First-principles data

Task: estimate the PBEsol result for Sr2HfSnO6 (Fm-3m).
Answer: cell volume V 541.7 Å³ and number of formula units Z 4

Q: What does HSE06 give for Al₈As₄P₃Sb (No. 6)?
A: The volume of the unit cell is 363.4 Å³ and the number of formula units Z is 1.

Task: estimate the PBEsol result for Al₃BP₄ (No. 215).
Answer: cell volume V (Z = 1) 143.9 Å³

Q: What does PBEsol give for NiCN2 (P63/mmc)?
A: The volume of the conventional unit cell is 71.99 Å³ and the number of formula units Z is 2.

Q: What does r2SCAN give for GeSn (No. 186)?
A: The conventional cell volume is 115.0 Å³ and the number of atoms in the cell is 4.

Q: What does r2SCAN give for AgCaLaMg (No. 99)?
A: The unit cell volume is 115.1 Å³ and the number of atoms in the cell is 4.

Q: What does PBEsol give for Ce₂O₂S (No. 164)?
A: The unit cell volume is 88.22 Å³ and the number of atoms in the cell is 5.

Q: What does r2SCAN give for Hf₂N₂TiZr (No. 38)?
A: The cell volume V (12 atoms) is 177.5 Å³ and the volume per atom is 14.79 Å³.

Q: What does PET-OMat-S (machine-learned potential) give for C₂NNbTi₂ (No. 107)?
A: The unit-cell volume is 125.9 Å³ and the number of atoms in the cell is 12.

Q: What does r2SCAN give for Hf₆MnZn₅ (No. 71)?
A: The unit-cell volume is 415.4 Å³, the number of atoms in the cell is 24 and the volume per atom is 17.31 Å³.

Task: estimate the r2SCAN+rVV10 result for Pt2Ag3Au4 (C2/m).
Answer: cell volume V (18 atoms) 297.7 Å³

Task: estimate the PET-OMAD-S (machine-learned potential) result for BC₇K (No. 38).
Answer: cell volume V 233.3 Å³, number of atoms in the cell 18 and volume per atom 12.96 Å³